Formula; Space group; Method; Result
CrLi₄O₆Pd; C2, monoclinic; r2SCAN meta-GGA; "nearest neighbours (Cr–O) 1.89 Å; nearest neighbours (Pd–O) 1.99 Å; nearest neighbours (Li–O) 2.04 Å"
CsInO₂; I4̄2d, tetragonal; r2SCAN meta-GGA; "nearest neighbours (In–O) 2.06 Å; nearest neighbours (Cs–O) 3.04 Å"
C₁₁H₉F₃N₄O₇S; P1̄, triclinic; r2SCAN+rVV10; "nearest neighbours (C–H) 1.08 Å; nearest neighbours (O–N) 1.22 Å; nearest neighbours (C–N) 1.33 Å; nearest neighbours (C–F) 1.34 Å; nearest neighbours (C–C) 1.36 Å; nearest neighbours (O–S) 1.45 Å"
FeRuRh2Ir4; P4/mmm; r2SCAN meta-GGA; "nearest neighbours (Fe–Ir) 2.68 Å; nearest neighbours (Ru–Ir) 2.68 Å; nearest neighbours (Rh–Rh) 2.69 Å"
Y5PSe4; I4/mmm; r2SCAN meta-GGA; "nearest neighbours (Y–P) 2.71 Å; nearest neighbours (Y–Se) 2.87 Å"
delafossite AgO₂Rh; R3̄m, rhombohedral; r2SCAN meta-GGA; "nearest neighbours (Rh–O) 2.04 Å; nearest neighbours (Ag–O) 2.10 Å"
Br₄ClInSn; C2/m, monoclinic; r2SCAN+rVV10; "nearest neighbours (In–Br) 2.50 Å; nearest neighbours (Sn–Cl) 2.59 Å"
2H-strontium cobaltite; -; r2SCAN+U; "nearest neighbours (Co–O) 1.87 Å; nearest neighbours (Sr–O) 2.70 Å"
Ag₆FS₂; C2/m, monoclinic; r2SCAN meta-GGA; "nearest neighbours (Ag–F) 2.50 Å; nearest neighbours (Ag–S) 2.63 Å"
Nb5Ga; Cmmm; r2SCAN meta-GGA; "nearest neighbours (Nb–Nb) 2.78 Å; nearest neighbours (Nb–Ga) 2.82 Å"
AlF₉PbYb₂; P1̄, triclinic; r2SCAN meta-GGA; "nearest neighbours (Al–F) 1.76 Å; nearest neighbours (Yb–F) 2.17 Å; nearest neighbours (Pb–F) 2.56 Å"
Ca₅Mn₇O₂₄Sr₃Ti; Cm, monoclinic; r2SCAN+U; "nearest neighbours (Mn–O) 1.86 Å; nearest neighbours (Ti–O) 1.89 Å; nearest neighbours (Ca–O) 2.35 Å; nearest neighbours (Sr–O) 2.52 Å"
AgAu₃Ba₄; Pmm2, orthorhombic; r2SCAN meta-GGA; "nearest neighbours (Ag–Au) 3.03 Å; nearest neighbours (Au–Au) 3.14 Å; nearest neighbours (Ba–Au) 3.41 Å"
Heusler InPd₂Ti; -; r2SCAN meta-GGA; "nearest neighbours (Pd–In) 2.77 Å; nearest neighbours (Pd–Ti) 2.77 Å"
chalcopyrite As₂BeGe; -; r2SCAN meta-GGA; "nearest neighbours (Be–As) 2.26 Å; nearest neighbours (Ge–As) 2.43 Å"
B₄MgRu; Pbam, orthorhombic; r2SCAN meta-GGA; "nearest neighbours (B–B) 1.68 Å; nearest neighbours (Ru–B) 2.22 Å; nearest neighbours (Mg–B) 2.54 Å"
Au₆Ge₃La₂; P6̄2m, hexagonal; r2SCAN meta-GGA; "nearest neighbours (Au–Ge) 2.51 Å; nearest neighbours (La–Au) 3.20 Å"
Ag3PbCl8; Cm; r2SCAN+rVV10; "nearest neighbours (Ag–Cl) 2.40 Å; nearest neighbours (Pb–Cl) 2.84 Å"
Al₂Bi₂Fe₂O₉; Pbam, orthorhombic; r2SCAN+U; "nearest neighbours (Al–O) 1.73 Å; nearest neighbours (Fe–O) 1.96 Å; nearest neighbours (Bi–O) 2.15 Å"
cementite (iron carbide); -; r2SCAN meta-GGA; nearest neighbours (Fe–C) 2.00 Å
Co₂Ge₂Y; P4/nmm, tetragonal; r2SCAN meta-GGA; "nearest neighbours (Co–Ge) 2.33 Å; nearest neighbours (Y–Ge) 3.08 Å"
La3PtN; Pnma; r2SCAN meta-GGA; "nearest neighbours (La–N) 2.58 Å; nearest neighbours (La–Pt) 2.95 Å"
Co3Ge; Cmcm; r2SCAN meta-GGA; "nearest neighbours (Co–Co) 2.39 Å; nearest neighbours (Co–Ge) 2.39 Å"
FO₄RhS; P1̄, triclinic; r2SCAN meta-GGA; "nearest neighbours (S–O) 1.48 Å; nearest neighbours (Rh–F) 1.98 Å"